[GLLB-SC] chalcopyrite silver indium telluride: calculated energy gap = 0.66 eV; vs experiment: band gap 0.95 eV (300 K, thermal gap)
[HSE06] (100)-oriented Br13Cu4Rb3Tm2 surface in #201, terminated by Br (out of Rb3Br5) over 2 Cu, from the bulk band edges (remark: 4f levels left out): surface ionization potential (IP) = 6.69 eV
[r2SCAN] Sr2NpHfS6 in P21/c: strontium electric field gradient (Vzz) = -3.32 ×10²¹ V/m², Sr quadrupolar asymmetry parameter ηQ = 0.33, Sr NQCC (absolute value) = 24.5 MHz, highest NQR transition frequency for Sr = 4.05 MHz, hafnium electric field gradient (Vzz) = 4.66 ×10²¹ V/m², Hf quadrupolar asymmetry parameter ηQ = 0.49
[PBEsol] (010)-oriented Cd3Cl2O2 surface in #14, 10.1 Å slab: surface energy σ = 0.56 J/m^2
[SevenNet-l3i5 (machine-learned potential)] BaGeMn in #129 (remark: doubtful: it relaxed to a cell whose proportions differ from the given one's by over 8%; without LO-TO splitting): highest Γ-point phonon frequency = 237 cm^-1
[r2SCAN] AlHf6N in #148: mean Bader basin volume V_Bader of Hf = 19.8 Å³, mean Bader basin volume V_Bader of Al = 22.4 Å³, mean Bader basin volume V_Bader of N = 11.9 Å³
[SevenNet-0 (machine-learned potential)] Co8Ga4Mn3Ti in #221: arithmetic mean of the Voigt and Reuss shear moduli = 49.89 GPa, Hill-averaged Young's modulus = 135.8 GPa, C11 = 191.2 GPa, C12 = 149.2 GPa, C44 = 87.82 GPa, ν_VRH = 0.361
[r2SCAN] As3NSe4Y8 in #166: bare plasma frequency ωpl = 3.41 eV, vF,rms = 5.74 ×10⁵ m/s, ρ0 × λ = 25.6 ×10⁻¹⁶ Ω m², minimum unscreened plasma frequency = 3.09 eV, ħω_p (max) = 3.56 eV, resistivity scaling figure of merit ρλ for the best axis = 23.7 ×10⁻¹⁶ Ω m²
[r2SCAN+rVV10] Au2BaSiTe4 in #121: real relative permittivity (n² − k²) at 633 nm = 14, imaginary permittivity ε″ at 633 nm = 13
[HSE06 + spin-orbit coupling] orthorhombic dicalcium stannide: intrinsic S at T = 300 K (DOS scattering model) = -27 uV/K, intrinsic S at T = 600 K (DOS scattering model) = 101 uV/K, intrinsic S at T = 900 K (DOS scattering model) = 100 uV/K
[r2SCAN+rVV10] (100)-oriented Ba2S3Zn surface in #62, terminated by Ba over S (out of ZnS), half a layer of Ba, S, Zn (out of ZnS) and S: position of filled surface states above the valence band edge = 0.36 eV, bulk CBM minus lowest unoccupied surface-state energy = 0.56 eV, half the trace of the surface stress tensor (tensile positive) = 0.0 N/m
[r2SCAN] BiKMo2O8 in #164: density of states effective mass for electrons = 4.0 m_0, CB effective density of states at 300 K = 2e+20 per cm³, energy separation to the next conduction band = 0.00 eV, effective mass of holes = 3.0 m_0, density of states effective mass of holes = 4.9 m_0, valence-band effective DOS at 300 K = 2.7e+20 per cm³
[WC] C3Ga5N in #186, lattice fixed to that of Al5C3N: calculated smallest direct gap = 0.591 eV
[r2SCAN] Al2NiPd6 in #69: 11 component of the elastic stiffness tensor in Voigt notation = 235 GPa, 12 component of the elastic stiffness tensor in Voigt notation = 158 GPa, 13 component of the elastic stiffness tensor in Voigt notation = 120 GPa, 22 component of the elastic stiffness tensor in Voigt notation = 209 GPa, 23 component of the elastic stiffness tensor in Voigt notation = 154 GPa, 33 component of the elastic stiffness tensor in Voigt notation = 236 GPa
[r2SCAN+U] cuprous oxide in #12: net magnetic moment μ = 0.00 μB/atom
[r2SCAN with HSE06 band edges] Ag6O8SeSi in #141, carbon replacing oxygen, Wyck. 16h, x/a = 0, y/b = 0.06, z/c = 0.82, μi fixed by equilibrium with the decomposition phases: energy of defect formation with the Fermi level at the gap centre = 9.10 eV
[r2SCAN shifted to the HSE06 gap] O6PoRb2Tl2 in #12: refractive index extrapolated to infinite wavelength = 2.11, electronic dielectric constant = 4.46, optical constant n at 589 nm = 2.24, optical birefringence (λ → ∞) = 0.239, birefringence Δn at 589 nm = 0.312, νd = 8.8
[r2SCAN] Br2CaCl2CsRb in #107: D_calc = 3.172 g/cm^3, average nearest-neighbor distance = 2.984 Å, a-axis lattice constant = 5.369 Å, lattice parameter c = 17.77 Å, average distance from Rb to its 9 nearest neighbors = 3.691 Å, average distance from Cs to its 9 nearest neighbors = 3.729 Å
[r2SCAN] FeLaO6Ru2 in #146, ε_biax = +2.4% in the (0001) plane, all other strains zero: electronic density of states near the Fermi level (within about 0.2 eV) = 0.441 states/eV per atom, DOS spin polarization near EF = -99.85 %, largest single-site spin moment (m_max) = 3.935 μB, strain energy per atom = 18.82 meV atom⁻¹, ⟨σ∥⟩ (tension positive) = 10.56 GPa
[r2SCAN+rVV10 with HSE06 band edges] NaCl-type strontium selenide, hydrogen at an interstitial site, growth conditions most conducive to defect formation: energy of defect formation with the Fermi level at the gap centre = 2.07 eV
[r2SCAN] AgInS4Si in #82: shear modulus = 15 GPa, Young's modulus of elasticity = 39.3 GPa
[HSE06] AlCu2Ti in #225, uniaxial strain ∥ [110]: -1.5%: lowest zone-centre optic mode frequency (negative when imaginary) = 145.2 cm^-1
[r2SCAN+U+rVV10] Rb2CoCl5 in P2/m: distance between the nearest cobalt and chlorine atoms = 2.28 Å, distance between the nearest rubidium and chlorine atoms = 3.39 Å
[r2SCAN] BaRhGe2 in Cmcm: Ba 5p electron count per atom (filled states) = 6.0, occupied Ba 5p band center relative to the Fermi level = -13.15 eV, Rh 4d electron count per atom (filled states) = 8.5, occupied Rh 4d band center relative to the Fermi level = -2.43 eV, Ge 4s electron count per atom (filled states) = 1.6, occupied Ge 4s band center relative to the Fermi level = -8.43 eV